At the AM05 level, IrCo8 (I4/mmm) shows a net spin moment of 1.52 μB per atom.

According to PBEsol, NiZrGeAs (No. 129) (under 2 GPa) has a net spin moment of 0.04 μB per atom.

According to r²SCAN, CeNiScSe3 (No. 63) has a net spin moment of 0.17 μB per atom.

According to HSE06, NpIr2Si2 (No. 129) (+0.75% [001] uniaxial strain) (remark: not the ground state) has a net spin moment of 0.79 μB per atom.

According to WC, ScNiCr2O6 (No. 146) has a net spin moment of 0.30 μB per atom.

According to r²SCAN, Bi5Ir3Mo12O48 (No. 1) has a net spin moment of 0.00 μB per atom.

According to r²SCAN, MnPt12Sn3 (No. 123) has a net spin moment of 0.32 μB per atom.

According to PBEsol, GdRu4Sn6 (No. 121) has a net spin moment of 0.64 μB per atom.

At the r²SCAN level, NiO (R-3m) (-2.25% uniaxial strain along [11-20], other dimensions held) shows a net spin moment of 0.00 μB per atom.

According to r2SCAN+rVV10, Hg2ZnTeSe2 (No. 36) has a net spin moment of 0.00 μB per atom.

According to r2SCAN+U, LiMn(HPO4)2 (No. 18) has a net spin moment of 0.29 μB per atom.

According to r²SCAN, gamma-FeSi2 has a net spin moment of 0.00 μB per atom.